r²SCAN run on YCuAl2 (space group R-3m) finished: DOS at EF = 0.53 per eV per atom
r²SCAN run on CdSb-type ZnAs, (100) surface plane finished: surface energy = 0.6 J/m2
r²SCAN run on Zn4Ga4Al3 (space group P-1) finished: plasma frequency ωp = 8.54 eV, root-mean-square Fermi velocity = 12.2 ×10⁵ m/s, bulk resistivity × electron mean free path = 8.88 ×10⁻¹⁶ Ω m², lowest free-carrier plasma energy = 7.47 eV, largest principal plasma frequency = 10.17 eV, ρλ product along the best axis = 6.65 ×10⁻¹⁶ Ω m²
r²SCAN run on MgFeW2N4 (space group P2_1/m) finished: net magnetic moment μ = 0.5 μB per atom
r²SCAN run on HfTaGe (space group I4/mmm) finished: D(E) averaged from about 0.4 eV below to about 0.4 eV above EF = 0.420 states/eV per atom
r²SCAN run on VMnRhIr (space group Pmmm) finished: rigidity modulus = 107 GPa, Young's modulus = 273 GPa, Poisson's ratio = 0.28, theoretical density = 12.3 g/cc, bulk modulus B = 207 GPa, universal elastic anisotropy (AU) = 0.75
r²SCAN run on Eu2TeF2 (space group I4/mmm) finished: Eu atomic magnetic moment μ(Eu) = 6.75 μB, Te atomic magnetic moment μ(Te) = -0.06 μB
HSE06 run on K2Li2SrF7 (space group C2/m) finished: calculated direct band gap = 0.60 eV
r²SCAN run on LaY2S3 (space group Immm) finished: rigidity modulus = 44.8 GPa, Young's modulus = 116 GPa, Poisson's ratio = 0.29, theoretical density = 5.06 g/cc, bulk modulus B = 93.9 GPa, universal elastic anisotropy (AU) = 2.6
r²SCAN run on La3Bi5O12 (space group I-43m) (remark: without LO-TO splitting) finished: ω_max(Γ) = 622 cm^-1
r²SCAN run on Co2Fe3 (space group C2/m), +2.4% biaxial strain in the (001) plane, other dimensions held finished: calculated band gap = 0.0 eV
r²SCAN run on SrN (space group C2/m) finished: bulk modulus B0 = 50 GPa
r²SCAN run on Li2Mg2PdCuSn2 (space group P-4m2) finished: average Li Bader charge = 0.84 e, average Mg Bader charge = 1.56 e, average Pd Bader charge = -1.72 e, average Cu Bader charge = -1.00 e, average Sn Bader charge = -1.05 e
r²SCAN run on ScInO3 (space group P63/mmc) finished: frequency of the most intense IR-active phonon = 315 cm^-1, IIR of the strongest band = 1395 km/mol, total intensity of the IR-active modes = 4372 km/mol, maximum polar LO phonon wavenumber = 734 cm^-1
r²SCAN run on delafossite LaCuO2 (space group R-3m), evaluated at temperature T = 300 K finished: median free path of the heat carriers = 190 nm, κ-weighted median phonon speed = 3.0 km s⁻¹, median lifetime of heat-carrying phonons = 61 ps
r²SCAN run on Y2Zn7In (space group P-4m2) finished: Y 4d PDOS at EF (states/eV/Y atom) = 1.25, Zn 3d PDOS at EF (states/eV/Zn atom) = 0.012, In 5s PDOS at EF (states/eV/In atom) = 0.026, In 5p PDOS at EF (states/eV/In atom) = 0.37
LDA run on AsSeCl (space group P21/m) finished: bulk modulus B0 = 30 GPa
r²SCAN run on MgV6O15 (space group Cm), (201) surface plane, top layer a half layer of O, then Mg finished: work function Φ = 5.4 eV
r²SCAN+rVV10 run on C6H6Li2O6 (space group C2/m) finished: vibrational Helmholtz free energy at 50 K = 176 meV/atom, vibrational Helmholtz free energy at 100 K = 175 meV/atom, vibrational Helmholtz free energy at 200 K = 169 meV/atom, vibrational Helmholtz free energy at 298 K = 160 meV/atom, vibrational Helmholtz free energy at 600 K = 107 meV/atom, vibrational Helmholtz free energy at 1000 K = -5 meV/atom
r²SCAN run on Cs2TlAl3F12 (space group R-3m) finished: density-of-states mass of conduction electrons = 6.1 m_e, effective density of states at the conduction band edge at 300 K = 3.7e+20 cm^-3, CB1–CB2 separation = 0.14 eV, mh* = 13 m_e, density-of-states mass md* for holes = 20 m_e, NV (300 K) = 2.3e+21 cm^-3
r²SCAN run on BaY2Ge3O10 (space group P21/m), at 600 K finished: median free path of the heat carriers = 11 nm, κ-weighted median phonon speed = 2.4 km s⁻¹, median lifetime of heat-carrying phonons = 4.5 ps
r²SCAN run on orthorhombic BaZn2As2, (001) surface plane, top layer As, then Zn, from the bulk band edges finished: surface ionization potential (IP) = 4.4 eV
r²SCAN run on ErPtGe (space group Pnma) finished: volume-normalized absorption cross section of a small nanosphere in water (400–700 nm) = 16 μm²/μm³, volume-normalized absorption cross section of a small nanosphere in water (700–1350 nm) = 7.8 μm²/μm³
r²SCAN+rVV10 with HSE06 band edges run on Cs3Bi2Br9 (space group P-3m1), Br interstitial, at the chemical potential limit most favorable to the defect finished: formation energy in the +1 charge state with the Fermi level at the valence band maximum = 1.32 eV, formation energy in the 0 charge state with the Fermi level at the valence band maximum = 1.35 eV, formation energy in the -1 charge state with the Fermi level at the valence band maximum = 2.64 eV